First-principles data

CsRb3Cd2Ge2 (Pm) by DFT-r2SCAN => per-atom electron population of the occupied Cs(5p) states 6.0, centroid of the occupied Cs 5p PDOS (E<sub>VBM</sub> = 0) -10.10 eV, per-atom electron population of the occupied Rb(4p) states 6.0, centroid of the occupied Rb 4p PDOS (E<sub>VBM</sub> = 0) -12.75 eV, per-atom electron population of the occupied Cd(4d) states 10, centroid of the occupied Cd 4d PDOS (E<sub>VBM</sub> = 0) -8.80 eV
ZrTiNi<sub>2</sub> (P2<sub>1</sub>/m) by DFT-r2SCAN => per-atom electron population of the occupied Zr(4d) states 3.2, occupied Zr 4d band centre relative to E<sub>F</sub> -2.24 eV, per-atom electron population of the occupied Ti(3d) states 2.9, occupied Ti 3d band centre relative to E<sub>F</sub> -2.05 eV, per-atom electron population of the occupied Ni(3d) states 8.8, occupied Ni 3d band centre relative to E<sub>F</sub> -2.47 eV
WCr<sub>7</sub> (R-3m) by DFT-r2SCAN => per-atom electron population of the occupied W(5d) states 5.0, occupied W 5d band centre relative to E<sub>F</sub> -2.89 eV, per-atom electron population of the occupied Cr(3d) states 5.0, occupied Cr 3d band centre relative to E<sub>F</sub> -2.51 eV
NbCrMnAl (F-43m) by DFT-r2SCAN => per-atom electron population of the occupied Al(3p) states 2.5, occupied Al 3p band centre relative to E<sub>F</sub> -3.02 eV
Sr2GaSbO6 (Fm-3m) by DFT-r2SCAN => per-atom electron population of the occupied Ga(4s) states 0.4, centroid of the occupied Ga 4s PDOS (E<sub>VBM</sub> = 0) -6.77 eV, per-atom electron population of the occupied Ga(4p) states 0.8, centroid of the occupied Ga 4p PDOS (E<sub>VBM</sub> = 0) -4.25 eV, per-atom electron population of the occupied Sb(5s) states 0.6, centroid of the occupied Sb 5s PDOS (E<sub>VBM</sub> = 0) -8.22 eV
rubidium tetrathiotungstate (Pnma) by r2SCAN+rVV10 => per-atom electron population of the occupied Rb(4p) states 6.0, centroid of the occupied Rb 4p PDOS (E<sub>VBM</sub> = 0) -9.87 eV, per-atom electron population of the occupied W(5d) states 4.6, per-atom electron population of the occupied S(3p) states 4.7, centroid of the occupied S 3p PDOS (E<sub>VBM</sub> = 0) -1.81 eV
TeSe<sub>2</sub> (P2<sub>1</sub>) by r2SCAN+rVV10 => per-atom electron population of the occupied Te(5s) states 1.9, centroid of the occupied Te 5s PDOS (E<sub>VBM</sub> = 0) -11.01 eV, per-atom electron population of the occupied Te(5p) states 3.8, centroid of the occupied Te 5p PDOS (E<sub>VBM</sub> = 0) -3.00 eV, per-atom electron population of the occupied Se(4p) states 4.2, centroid of the occupied Se 4p PDOS (E<sub>VBM</sub> = 0) -3.35 eV
Y5Ge4 (Cmce) by DFT-r2SCAN => per-atom electron population of the occupied Y(4d) states 2.0, occupied Y 4d band centre relative to E<sub>F</sub> -2.05 eV, per-atom electron population of the occupied Ge(4s) states 1.4, occupied Ge 4s band centre relative to E<sub>F</sub> -8.10 eV, per-atom electron population of the occupied Ge(4p) states 3.2, occupied Ge 4p band centre relative to E<sub>F</sub> -1.91 eV
KLiZn2O3 (P42/mnm) by DFT-r2SCAN => per-atom electron population of the occupied K(3p) states 6.0, centroid of the occupied K 3p PDOS (E<sub>VBM</sub> = 0) -12.81 eV, per-atom electron population of the occupied Zn(3d) states 9.9, centroid of the occupied Zn 3d PDOS (E<sub>VBM</sub> = 0) -4.66 eV, per-atom electron population of the occupied O(2p) states 5.4, centroid of the occupied O 2p PDOS (E<sub>VBM</sub> = 0) -2.15 eV
C<sub>12</sub>H<sub>19</sub>NO<sub>2</sub> (Cc) by r2SCAN+rVV10 => per-atom electron population of the occupied N(2p) states 3.5, centroid of the occupied N 2p PDOS (E<sub>VBM</sub> = 0) -4.89 eV
Sr2InSbTe5 (Cmc21) by r2SCAN+rVV10 => per-atom electron population of the occupied Te(5s) states 1.8, centroid of the occupied Te 5s PDOS (E<sub>VBM</sub> = 0) -10.75 eV, per-atom electron population of the occupied Te(5p) states 4.7, centroid of the occupied Te 5p PDOS (E<sub>VBM</sub> = 0) -2.16 eV
Zr<sub>8</sub>Ag (I4/mmm) by DFT-r2SCAN => per-atom electron population of the occupied Zr(4d) states 3.1, occupied Zr 4d band centre relative to E<sub>F</sub> -1.32 eV, per-atom electron population of the occupied Ag(4d) states 9.7, occupied Ag 4d band centre relative to E<sub>F</sub> -5.27 eV
Ti<sub>6</sub>PtAs<sub>2</sub> (P-62m) by DFT-r2SCAN => per-atom electron population of the occupied As(4p) states 3.9, occupied As 4p band centre relative to E<sub>F</sub> -4.12 eV
Ti<sub>5</sub>NiSb<sub>3</sub> (P6<sub>3</sub>/mcm) by DFT-r2SCAN => per-atom electron population of the occupied Sb(5p) states 3.7, occupied Sb 5p band centre relative to E<sub>F</sub> -3.96 eV
TlSrO<sub>2</sub>Cl (P2<sub>1</sub>/m) by DFT-r2SCAN => per-atom electron population of the occupied O(2p) states 5.0, centroid of the occupied O 2p PDOS (E<sub>VBM</sub> = 0) -1.33 eV
Ca<sub>2</sub>Au<sub>2</sub>In<sub>3</sub>Ga (Cm) by DFT-r2SCAN => per-atom electron population of the occupied Au(5d) states 9.6, occupied Au 5d band centre relative to E<sub>F</sub> -5.15 eV, per-atom electron population of the occupied In(5s) states 1.3, occupied In 5s band centre relative to E<sub>F</sub> -5.77 eV, per-atom electron population of the occupied In(5p) states 2.5, occupied In 5p band centre relative to E<sub>F</sub> -2.91 eV
C<sub>10</sub>H<sub>13</sub>BiCl<sub>2</sub>O<sub>2</sub> (P-1) by r2SCAN+rVV10 => per-atom electron population of the occupied Bi(6p) states 1.7, centroid of the occupied Bi 6p PDOS (E<sub>VBM</sub> = 0) -2.64 eV, per-atom electron population of the occupied O(2p) states 4.3, centroid of the occupied O 2p PDOS (E<sub>VBM</sub> = 0) -4.36 eV, per-atom electron population of the occupied Cl(3p) states 5.5, centroid of the occupied Cl 3p PDOS (E<sub>VBM</sub> = 0) -1.60 eV
TiZnSn (Amm2) by DFT-r2SCAN => per-atom electron population of the occupied Sn(5p) states 3.3, occupied Sn 5p band centre relative to E<sub>F</sub> -3.69 eV
EuGdH<sub>4</sub> (P4/mmm) by DFT-r2SCAN => per-atom electron population of the occupied Gd(4f) states 7.0, occupied Gd 4f band centre relative to E<sub>F</sub> -5.74 eV, per-atom electron population of the occupied H(1s) states 1.1, occupied H 1s band centre relative to E<sub>F</sub> -4.45 eV
Ni(AsF<sub>6</sub>)<sub>2</sub> (P-1) by r2SCAN+U+rVV10 => per-atom electron population of the occupied F(2p) states 5.5, centroid of the occupied F 2p PDOS (E<sub>VBM</sub> = 0) -2.32 eV
Co<sub>3</sub>Ir (Pmm2) by DFT-r2SCAN => per-atom electron population of the occupied Co(3d) states 7.7, occupied Co 3d band centre relative to E<sub>F</sub> -2.67 eV, per-atom electron population of the occupied Ir(5d) states 8.0, occupied Ir 5d band centre relative to E<sub>F</sub> -3.64 eV
Na<sub>3</sub>YBi<sub>2</sub>S<sub>6</sub> (C2/m) by DFT-r2SCAN => per-atom electron population of the occupied Y(4d) states 1.7, per-atom electron population of the occupied Bi(6s) states 2.0, centroid of the occupied Bi 6s PDOS (E<sub>VBM</sub> = 0) -9.62 eV, per-atom electron population of the occupied Bi(6p) states 2.1, per-atom electron population of the occupied S(3p) states 4.9, centroid of the occupied S 3p PDOS (E<sub>VBM</sub> = 0) -1.92 eV
Zr<sub>2</sub>Zn<sub>3</sub>Ga<sub>3</sub> (Pmmm) by DFT-r2SCAN => per-atom electron population of the occupied Ga(4p) states 2.5, occupied Ga 4p band centre relative to E<sub>F</sub> -3.39 eV
NaAcOSe (P4/nmm) by DFT-r2SCAN => per-atom electron population of the occupied Se(4p) states 5.0, centroid of the occupied Se 4p PDOS (E<sub>VBM</sub> = 0) -0.92 eV